When AlMg$_5$Rh$_6$ (No. 71) is calculated with r²SCAN, the unscreened plasma frequency is 6.26 eV, the r.m.s. Fermi speed is 7.22 ×10⁵ m/s, the product of resistivity and mean free path is 9.30 ×10⁻¹⁶ Ω m², the minimum plasma frequency is 6.14 eV, the maximum plasma frequency is 6.34 eV and the ρλ product along the best axis is 9.11 ×10⁻¹⁶ Ω m².

We ran r²SCAN on Mg3Cu7Zn2 (R-3m) and found that its unscreened plasma frequency is 6.80 eV, its r.m.s. Fermi speed is 8.23 ×10⁵ m/s, its product of resistivity and mean free path is 9.55 ×10⁻¹⁶ Ω m², its minimum plasma frequency is 6.19 eV, its maximum plasma frequency is 7.88 eV and its ρλ product along the best axis is 7.35 ×10⁻¹⁶ Ω m².